First-principles data

| formula | space group | method | effective mass of holes in the c direction [mₑ] | m*h,a [mₑ] | hole effective mass along b [mₑ] |
|---|---|---|---|---|---|
| CaAg2GeSe4 | I222 | r²SCAN+rVV10 | 0.22 | 0.28 | 1.1 |